According to PBEsol, Ti2NbSi6 (titanium niobium silicide) (C222) has a conventional cell volume of 252.2 Å³, a number of formula units Z of 2 and a volume per atom of 14.01 Å³.

According to r2SCAN, Ti4CoC3 (P63/mmc) has a conventional cell volume (Z = 2) of 179.5 Å³.

At the PBEsol level, Cu4ZnCdSi2S4Se4 (P1) (remark: doubtful: it relaxed to a cell whose proportions differ from the given one's by over 8%) shows a conventional cell volume (16 atoms) of 313.9 Å³.

At the r²SCAN+rVV10 level, NaGaSiTe4 (I-4) shows a conventional cell volume of 485.2 Å³, a number of atoms in the cell of 14 and a volume per atom of 34.66 Å³.

According to MACE-MPA-0 (machine-learned potential), MnFeRh2 intermetallic (P4/mmm) has a conventional cell volume (4 atoms) of 55.76 Å³ and a volume per atom of 13.94 Å³.

At the PET-OMat-S (machine-learned potential) level, YFe3 (R-3m) shows a conventional cell volume (hexagonal axes) of 541.8 Å³ and a number of formula units Z of 9.

At the PET-OMAD-S (machine-learned potential) level, Ca4BiS2Cl (I4/mmm) shows a conventional cell volume of 410.4 Å³, a number of formula units Z of 2 and a volume per atom of 25.65 Å³.

According to PBEsol, MgTiAgTl intermetallic (F-43m) has a conventional cell volume (Z = 4) of 303.7 Å³.

According to r²SCAN+rVV10, Na3HoI6 (sodium holmium iodide) (C2) has a conventional cell volume (20 atoms) of 744.0 Å³.

At the r²SCAN+rVV10 level, ZnCo2F6 (zinc cobalt fluoride) (Immm) shows a conventional cell volume of 182.2 Å³ and a number of formula units Z of 2.

According to PET-MAD-S 1.6 (machine-learned potential), KLiGe2 (potassium lithium germanide) (Imm2) (remark: doubtful: it relaxed to a cell whose proportions differ from the given one's by over 8%) has a conventional cell volume of 310.5 Å³ and a number of formula units Z of 2.

At the r²SCAN+D4 level, HfSeS (P3m1) shows a conventional cell volume of 72.72 Å³ and a number of formula units Z of 1.

According to PET-OMAD-S+D3(BJ) (machine-learned potential), MgZn3O4 (magnesium zinc oxide) (Cm) has a conventional cell volume of 185.8 Å³ and a number of formula units Z of 2.

According to r2SCAN, ScTiNiSi2 (scandium titanium nickel silicide) (C2/m) has a conventional cell volume (Z = 4) of 297.6 Å³ and a volume per atom of 14.88 Å³.

According to r²SCAN+rVV10, Ta10B10Sb (Cmmm) has a conventional cell volume (42 atoms) of 495.2 Å³ and a volume per atom of 11.79 Å³.

At the HSE06 level, Zn4SSe3 (Pmmm) shows a conventional cell volume of 146.5 Å³ and a number of formula units Z of 1.

At the PBEsol level, SiGe (P2/c) shows a conventional cell volume of 68.76 Å³ and a number of formula units Z of 2.

At the PBE+D3 level, ordered InP0.5As0.5 (P3m1) shows a conventional cell volume of 110.5 Å³ and a number of atoms in the cell of 4.

According to LDA, Y2ScAlN4 (yttrium scandium aluminum nitride) (P4mm) has a conventional cell volume of 96.59 Å³, a number of formula units Z of 1 and a volume per atom of 12.07 Å³.

At the r2SCAN level, MnRh2In intermetallic (P4/mmm) shows a conventional cell volume (Z = 1) of 61.01 Å³.

At the r2SCAN level, SnSiF6 (Fm-3m) shows a conventional cell volume of 548.8 Å³ and a number of formula units Z of 4.

At the PBEsol level, CsNa2TaSe2S2 (Fmm2) shows a conventional cell volume of 948.1 Å³ and a number of atoms in the cell of 32.

According to r²SCAN+U, Er6Mn5O18 (erbium manganese oxide) (P21/c) has a conventional cell volume (58 atoms) of 635.1 Å³ and a volume per atom of 10.95 Å³.

According to MACE-MPA-0 (machine-learned potential), Ga3Ge2 (gallium germanide) (P4/mbm) has a conventional cell volume of 196.8 Å³, a number of formula units Z of 2 and a volume per atom of 19.68 Å³.